Calculated properties

NaSnSb [P63mc] / r²SCAN+rVV10 / field gradient Vzz (Na) -0.01 ×10²¹ V/m² / field gradient Vzz (Sn) -12.7 ×10²¹ V/m² / field gradient's asymmetry (Sn) 0.00 / field gradient Vzz (Sb) -8.32 ×10²¹ V/m² / field gradient's asymmetry (Sb) 0.00 / quadrupole coupling size (Sb) 109 MHz
Y2TiAl3 [R-3m] / r2SCAN / field gradient Vzz (Y) 6.61 ×10²¹ V/m² / field gradient's asymmetry (Y) 0.00 / field gradient Vzz (Ti) -1.34 ×10²¹ V/m² / field gradient's asymmetry (Ti) 0.00 / quadrupole coupling size (Ti) 7.98 MHz / highest NQR line (Ti) 1.71 MHz
PbNiMo2O8 [P-3m1] / r²SCAN+U / field gradient Vzz (Pb) -26.0 ×10²¹ V/m² / field gradient's asymmetry (Pb) 0.00 / field gradient Vzz (Ni) 0.062 ×10²¹ V/m² / field gradient's asymmetry (Ni) 0.00 / quadrupole coupling size (Ni) 0.243 MHz / highest NQR line (Ni) 0.121 MHz
Ni5Rh2Cu [I4/mmm] / r2SCAN / field gradient Vzz (Rh) -0.67 ×10²¹ V/m² / field gradient's asymmetry (Rh) 0.00 / field gradient Vzz (Cu) 1.39 ×10²¹ V/m² / field gradient's asymmetry (Cu) 0.00 / quadrupole coupling size (Cu) 7.38 MHz / highest NQR line (Cu) 3.69 MHz
KY(SeO4)2 [C2/m] / r2SCAN / field gradient Vzz (K) -1.47 ×10²¹ V/m² / field gradient's asymmetry (K) 0.24 / quadrupole coupling size (K) 2.15 MHz / highest NQR line (K) 1.08 MHz / field gradient Vzz (Y) -3.46 ×10²¹ V/m² / field gradient's asymmetry (Y) 0.18
Lu7Ni2Te2 [Imm2] / r2SCAN / field gradient Vzz (Ni) 5.15 ×10²¹ V/m² / field gradient's asymmetry (Ni) 0.22 / quadrupole coupling size (Ni) 20.2 MHz / highest NQR line (Ni) 10.2 MHz
Sr2CrTaO6 [I4/m] / r²SCAN+U / field gradient Vzz (Sr) -2.10 ×10²¹ V/m² / field gradient's asymmetry (Sr) 0.00 / quadrupole coupling size (Sr) 15.5 MHz / highest NQR line (Sr) 2.59 MHz / field gradient Vzz (Cr) 0.161 ×10²¹ V/m² / field gradient's asymmetry (Cr) 0.00
La6Ni6P17 [I-43m] / r2SCAN / field gradient Vzz (La) 1.00 ×10²¹ V/m² / field gradient's asymmetry (La) 0.31 / quadrupole coupling size (La) 4.97 MHz / highest NQR line (La) 1.06 MHz / field gradient Vzz (Ni) -3.62 ×10²¹ V/m² / field gradient's asymmetry (Ni) 0.00